* cesium potassium iron chloride CsKFeCl4 in No. 4: r2SCAN+U+rVV10 shifted to the HSE06 gap absorption threshold for vertical transitions at α = 1 μm⁻¹ 3.95 eV, calculated absorption edge offset above Eg 0.32 eV, absorption threshold for vertical transitions at α = 10 μm⁻¹ 5.87 eV, direct optical absorption coefficient α at λ = 589 nm 0.00 per μm, ideal solar cell efficiency η (thickness L = 0.5 μm, direct absorption) 0.1 %